- α-aluminum oxyhydroxide: r2SCAN density ρ 3.40 g/cm3, signed distance to the hull of all other phases (positive above) -22 meV/atom, cohesive energy of the solid 5.39 eV per atom [experiment: density 3.378 g/cm³ (diaspore, 298 K, X-ray density)]
- Cs2Au2Hg [P-4m2]: PBE density ρ 6.62 g/cm3, signed distance to the hull of all other phases (positive above) 29 meV/atom, cohesive energy of the solid 1.81 eV per atom
- Ca3AlP3 [Pnma]: r2SCAN density ρ 2.50 g/cm3, signed distance to the hull of all other phases (positive above) -31 meV/atom, cohesive energy of the solid 4.13 eV per atom
- 2H-TaTe2 [P63/mmc]: r2SCAN density ρ 8.29 g/cm3, cohesive energy of the solid 4.55 eV per atom [experiment: TaTe2 (monoclinic, C2/m): density 9.16 g/cm³]
- MoRhSi [Pnma]: r2SCAN density ρ 9.02 g/cm3, signed distance to the hull of all other phases (positive above) 43 meV/atom, cohesive energy of the solid 5.83 eV per atom, density of states at the Fermi level 0.41 per eV per atom
- Li5AlSi2 [P-4m2]: PBE density ρ 1.71 g/cm3, signed distance to the hull of all other phases (positive above) -16 meV/atom, cohesive energy of the solid 2.84 eV per atom
- FeNb2O6 (iron(II) niobate) [P1]: r2SCAN+U density ρ 5.48 g/cm3
- Lu2CI2 [R-3m]: r2SCAN+rVV10 density ρ 8.11 g/cm3, signed distance to the hull of all other phases (positive above) -56 meV/atom, cohesive energy of the solid 5.13 eV per atom
- CsAgO2 [Cmcm]: r2SCAN+rVV10 density ρ 4.88 g/cm3, signed distance to the hull of all other phases (positive above) -12 meV/atom, cohesive energy of the solid 3.20 eV per atom
- Li2CoFeO4 [P2/m]: r2SCAN density ρ 4.71 g/cm3, cohesive energy of the solid 4.78 eV per atom
- Ba3Tb8C4Cl14 [P-3]: r2SCAN+rVV10 density ρ 4.82 g/cm3, signed distance to the hull of all other phases (positive above) 84 meV/atom
- NaGaH4 [I41/a]: r2SCAN density ρ 2.29 g/cm3, cohesive energy of the solid 2.37 eV per atom
- β-brass (CuZn) [Pm-3m]: r2SCAN density ρ 8.599 g/cm3, average nearest-neighbor distance ⟨dNN⟩ 2.529 Å, lattice parameter a 2.920 Å, mean distance between the copper site and the 8 closest atoms 2.529 Å [experiment: density 8.32 g/cm³ (zhanghengite, calculated from X-ray cell), a = 2.95 Å (β' (β-brass), CsCl type, 298 K)]
- cubic dititanium carbide, ε_biax = +1.5% in the (001) plane: r2SCAN density ρ 4.404 g/cm3, average nearest-neighbor distance ⟨dNN⟩ 2.096 Å, shortest C–X distance (X in the first shell) 2.096 Å, maximum first-shell bond length around carbon 2.119 Å, strain along the (001) plane normal -1.764 %
- CsAgF3 [I4/mcm]: r2SCAN density ρ 5.53 g/cm3, signed distance to the hull of all other phases (positive above) -40 meV/atom, cohesive energy of the solid 3.32 eV per atom
- RhAsS [Pmn21]: r2SCAN density ρ 6.90 g/cm3, signed distance to the hull of all other phases (positive above) 33 meV/atom, cohesive energy of the solid 4.47 eV per atom [experiment: RhAsS (pyrite type, Pa-3): density 7.22 g/cm³ (298 K, X-ray density)]
- Hf3AlC2 MAX phase: r2SCAN density ρ 10.65 g/cm3, signed distance to the hull of all other phases (positive above) -1 meV/atom, cohesive energy of the solid 7.22 eV per atom, density of states at the Fermi level 0.22 per eV per atom [experiment: density 10.65 g/cm³ (theoretical density from lattice parameters)]
- Ti3PdO [Pm-3m]: r2SCAN density ρ 6.49 g/cm3, signed distance to the hull of all other phases (positive above) 37 meV/atom, cohesive energy of the solid 5.59 eV per atom, density of states at the Fermi level 0.76 per eV per atom
- Ba2Pd [R-3m]: r2SCAN+rVV10 density ρ 4.72 g/cm3, signed distance to the hull of all other phases (positive above) -5 meV/atom, cohesive energy of the solid 3.38 eV per atom, density of states at the Fermi level 0.44 per eV per atom
- TlSrHfF7 [Cmcm]: r2SCAN density ρ 5.63 g/cm3, signed distance to the hull of all other phases (positive above) 26 meV/atom, cohesive energy of the solid 5.36 eV per atom
- Er2Yb2Mg3 [I4/mmm]: PBE density ρ 6.23 g/cm3, signed distance to the hull of all other phases (positive above) 22 meV/atom, density of states at the Fermi level 1.35 per eV per atom
- Hf6Rh4Au3Sn7 [R3]: r2SCAN density ρ 10.84 g/cm3, cohesive energy of the solid 5.26 eV per atom, density of states at the Fermi level 0.51 per eV per atom
- RhPtSb [Pnma]: r2SCAN density ρ 13.55 g/cm3, signed distance to the hull of all other phases (positive above) 53 meV/atom, cohesive energy of the solid 4.86 eV per atom, density of states at the Fermi level 0.27 per eV per atom
- Hf2Ni9Be8 [R-3m]: r2SCAN density ρ 7.97 g/cm3, signed distance to the hull of all other phases (positive above) 124 meV/atom, cohesive energy of the solid 4.81 eV per atom, density of states at the Fermi level 0.45 per eV per atom
- LiSr2CuH6 [I4/mmm]: r2SCAN density ρ 3.88 g/cm3, signed distance to the hull of all other phases (positive above) 27 meV/atom, cohesive energy of the solid 2.79 eV per atom
- SrNi3Cu2Si3 [Cmcm]: r2SCAN density ρ 6.08 g/cm3, cohesive energy of the solid 4.61 eV per atom, density of states at the Fermi level 0.39 per eV per atom
- RbTaTe3 [C222_1]: r2SCAN density ρ 6.08 g/cm3, cohesive energy of the solid 3.82 eV per atom, density of states at the Fermi level 0.23 per eV per atom
- Th2CdTe [Fm-3m]: PBEsol density ρ 10.65 g/cm3, density of states at the Fermi level 1.08 per eV per atom
- Li3Sn [Fm-3m]: PBE density ρ 3.26 g/cm3, signed distance to the hull of all other phases (positive above) 4 meV/atom, cohesive energy of the solid 2.39 eV per atom, density of states at the Fermi level 0.33 per eV per atom
- HfOS (hafnium oxysulfide) [P2_13]: r2SCAN density ρ 8.21 g/cm3, signed distance to the hull of all other phases (positive above) -4 meV/atom, cohesive energy of the solid 6.86 eV per atom
- Li2Ti8O17 [C2/m]: r2SCAN+rVV10 density ρ 3.23 g/cm3, signed distance to the hull of all other phases (positive above) 58 meV/atom, cohesive energy of the solid 6.59 eV per atom
- TiS (titanium monosulfide) [P-6m2]: r2SCAN density ρ 4.47 g/cm3, cohesive energy of the solid 5.47 eV per atom, density of states at the Fermi level 0.146 per eV per atom [experiment: TiS (P63/mmc): density 4.57 g/cm³ (x-ray)]